Calculated properties

SrRu4B4 (P4_2/n); DFT-r2SCAN; NN B–B separation 1.79 Å; minimum ruthenium–boron bond distance d_min 2.14 Å; minimum strontium–boron bond distance d_min 2.98 Å
Ba3Sc2O5Te (P4/mmm); DFT-r2SCAN; minimum scandium–oxygen bond distance d_min 1.97 Å; minimum barium–oxygen bond distance d_min 2.71 Å; minimum barium–tellurium bond distance d_min 3.58 Å
ordered Cs0.6Na0.4Br (Immm); r2SCAN+rVV10; minimum sodium–bromine bond distance d_min 2.84 Å; minimum cesium–bromine bond distance d_min 3.65 Å
W3TeO12 (P1); DFT-r2SCAN; minimum tungsten–oxygen bond distance d_min 1.78 Å; minimum tellurium–oxygen bond distance d_min 1.91 Å
YScRu (I4mm); DFT-r2SCAN; minimum scandium–ruthenium bond distance d_min 2.74 Å; minimum yttrium–ruthenium bond distance d_min 2.92 Å
Ca6NiN5 (P6_3/mcm); DFT-r2SCAN; minimum nickel–nitrogen bond distance d_min 1.79 Å; minimum calcium–nitrogen bond distance d_min 2.40 Å
MgThNpO6 (P-31c); r2SCAN+U; minimum neptunium–oxygen bond distance d_min 2.06 Å; minimum magnesium–oxygen bond distance d_min 2.10 Å; minimum thorium–oxygen bond distance d_min 2.34 Å
monoclinic Sr2MnMoO6; r2SCAN+U; minimum molybdenum–oxygen bond distance d_min 1.92 Å; minimum manganese–oxygen bond distance d_min 2.14 Å; minimum strontium–oxygen bond distance d_min 2.51 Å
CeMoN3 (Pnma); DFT-r2SCAN; minimum molybdenum–nitrogen bond distance d_min 2.01 Å; minimum cerium–nitrogen bond distance d_min 2.37 Å
Y2BiSb (R-3m); r2SCAN+rVV10; minimum yttrium–antimony bond distance d_min 3.10 Å; minimum yttrium–bismuth bond distance d_min 3.14 Å
SrInAlGe2 (P3m1); DFT-r2SCAN; minimum aluminum–germanium bond distance d_min 2.65 Å; minimum indium–germanium bond distance d_min 2.65 Å; minimum strontium–germanium bond distance d_min 3.20 Å
Ta2VW (Fm-3m); DFT-r2SCAN; minimum tantalum–vanadium bond distance d_min 2.78 Å; minimum tantalum–tungsten bond distance d_min 2.78 Å